First-principles data

Compound  Symmetry  Case  Functional  Remark  Result  measured
monoclinic Bi1 P1 Pb1 Sr2  P2₁/m  -  r2SCAN shifted to the HSE06 gap + SOC  -  computed onset–gap separation (E_onset − E_gap) 0.17 eV; energy at which direct absorption first reaches 10 per micrometre 0.86 eV; absorption coefficient at 589 nm from direct transitions 37 per μm; ideal solar cell efficiency for a 0.5 μm thick absorber with direct absorption only 4.0 %  -
tetragonal P2 Zr1  I4/mcm  -  DFT (r2SCAN)  -  mean Zr Bader volume 13.1 Å^3; mean P Bader volume 19.7 Å^3  -
trigonal Cs1 O8 P2 Sb1  P3̄  calculated at 600 K  DFT (r2SCAN)  -  median velocity of phonons carrying heat along the worst-conducting direction 1.5 km/s; κ-weighted median phonon lifetime for transport along the least conductive direction 4.0 ps  -
h-BN  -  N vacancy next to H at an interstitial site  PBE0  -  transition level ε(2+/0) measured from the VBM 1.72 eV; transition level ε(0/-) measured from the VBM 5.31 eV  -
CuGeAsTe  R3m  -  r2SCAN+rVV10  -  shear modulus 21.3 GPa; Young's modulus 57.7 GPa; transverse contraction ratio 0.35; crystal density 5.81 g/cm³; hydrostatic bulk modulus 65.7 GPa; universal elastic anisotropy (A_U) 1.5  -
spherocobaltite (CoCO₃)  -  calculated at 300 K  r2SCAN+U  -  median mean free path of heat carriers 19 nm; median speed of heat-carrying phonons 3.5 km/s; median phonon scattering time for heat-carrying modes 4.9 ps  -
tetragonal Ca1 Ga2 In2  I4/mmm  (100)-oriented surface, 6.8-Å-thick slab  hybrid DFT (HSE06)  -  work function 4.17 eV  -
tetragonal Nb1 Ru4 Y3  P4/mmm  -  PET-OMat-S (machine-learned potential)  -  wavenumber of the lowest-lying optical phonon at the Brillouin zone centre (negative if imaginary) 52.29 cm^-1  -
rhombohedral Ba6 Lu6 O42 Rb8 Sn1 Te7  R3̄  -  DFT (r2SCAN)  -  computed band gap E_g 2.28 eV  -
pyrochlore Sc₂Si₂O₇  -  Ce-on-Sc substitution, at the defect's most favorable μ limit  r2SCAN with HSE06 band edges  -  formation energy with the Fermi level at midgap 1.43 eV  -
orthorhombic Ni5 P1 Pt6  Immm  (001)-oriented surface, 17.2-Å-thick slab  HSE12s  -  computed band gap E_g 0.00 eV  -
9R polytype of BaIrO₃  R3̄m  -  DFT (r2SCAN)  -  shear modulus 41.2 GPa; Young's modulus 111 GPa; transverse contraction ratio 0.35; crystal density 8.94 g/cm³; hydrostatic bulk modulus 119 GPa; universal elastic anisotropy (A_U) 0.47  BaIrO3 (5H, C2/m): density = 9.08 g/cm³ (crystallographic density)
orthorhombic Dy1 N2 P1  Pmmn  -  DFT (r2SCAN)  -  electron effective mass 0.70 mₑ  -
cubic Co4 Mg1 Zr1  F4̄3m  -  hybrid DFT (HSE06)  doubtful: it includes the strain energy of another functional's geometry  ΔH_f -0.12 eV/atom  -
monoclinic Al1 P1 Se3  C2/m  -  r2SCAN + SOC  -  r²SCAN bandgap including SOC 0.90 eV  -
brannerite-type MgV2O6  C2/m  O vacancy, site 4i at 0.35 0 0.89, in the growth that favours it most  r2SCAN with HSE06 band edges  further charges may be stable  formation energy with the Fermi level at midgap 0.43 eV  -
CsTlPdBr4  Pmmm  -  r2SCAN+rVV10  -  EFG tensor eigenvalue V_zz for Cs 2.96 ×10²¹ V/m²; EFG asymmetry (Cs) 0.91; magnitude of e²qQ/h at the Cs site 0.245 MHz; max. NQR freq. (Cs) 0.048 MHz; EFG tensor eigenvalue V_zz for Tl -4.39 ×10²¹ V/m²; EFG asymmetry (Tl) 0.44  -
Zr5TiCo6  C2/m  -  DFT (r2SCAN)  -  shear modulus 55.2 GPa; Young's modulus 146 GPa; transverse contraction ratio 0.32; crystal density 7.52 g/cm³; hydrostatic bulk modulus 136 GPa; universal elastic anisotropy (A_U) 1.5  -
alpha-SnS  Pnma  calculated at 300 K  r2SCAN+rVV10  -  median heat-carrier speed in the most thermally conductive direction 1.5 km/s; median τ of heat-carrying phonons along the κ_max direction 7.7 ps  -
monoclinic O8 Pt1 S2  C2/m  -  HSE06+BSE  -  lowest bright exciton energy 2.658 eV  -
tetragonal Ag2 Ge4 Hf1 Nb1  P4mm  -  DFT (r2SCAN)  -  bulk modulus 127 GPa  -
MnCu8Zn2  P-1  -  DFT (r2SCAN)  -  partial DOS of Mn 3d states at E_F per eV and Mn atom 0.40; partial DOS of Cu 3d states at E_F per eV and Cu atom 0.076; partial DOS of Zn 3d states at E_F per eV and Zn atom 0.008  -
tetragonal Rb4 S4 Si1  P4₂/nmc  -  hybrid DFT (HSE06)  -  computed E_g^dir 3.85 eV; computed E_g (with SOC) 3.83 eV  -
cubic Ag1 Rh4 Y1  F4̄3m  -  DFT (r2SCAN)  -  shear modulus 62.2 GPa; Young's modulus 167 GPa; transverse contraction ratio 0.34; crystal density 10.1 g/cm³; hydrostatic bulk modulus 175 GPa; universal elastic anisotropy (A_U) 0.23  -
Sr₂NBr(0001)/InVO₄(010)  -  -  r2SCAN+rVV10  -  interfacial work of separation 1.05 J m-2; d_min (film–substrate) 2.50 Å; interface dipole barrier -0.78 eV  -
triclinic Cu1 Np1 O5 Sr1  P1̄  -  DFT (r2SCAN)  -  net magnetization 0.00 μB per atom  -
isoferroplatinum (FePt₃)  -  -  r2SCAN+DMFT at 600 K with a fixed double counting  with mostly assumed scattering  thermoelectric power factor S²σ of the paramagnetic phase at 600 K from DMFT 4.3 μW/(cm K²); electronic contribution to the thermal conductivity of the paramagnetic phase at 600 K (DMFT) 36.3 W m⁻¹ K⁻¹  -
orthorhombic Bi₂Se₃  -  vanadium-on-Bi substitution  the study of a defect (r2SCAN+rVV10, along one configuration coordinate)  -  FWHM of the defect emission band at room temperature 0.27 eV; HR factor of the defect 16.1  -
hexagonal BaZrSe₃  -  -  r2SCAN+rVV10  -  DOS at the Fermi level 0.042 per eV per atom  -
MnPt2Te6  C2/m  -  r2SCAN+rVV10  -  ρλ figure of merit along the worst transport axis 54.1 ×10⁻¹⁶ Ω m²; transport spin polarization 55 %  -
cubic Ba₂FeCmO₆  Fm3̄m  -  r2SCAN+U  -  plasma frequency 2.23 eV; rms Fermi velocity ⟨v_F²⟩^(1/2) 3.76 ×10⁵ m/s; ρ_0λ product 41.3 ×10⁻¹⁶ Ω m²; transport spin polarization 100 %  -
orthorhombic Hf1 O4 Sn1  Pmn2₁  uniaxial strain ε = +3% along [001]  r2SCAN+rVV10  -  computed minimum vertical band gap 3.050 eV  -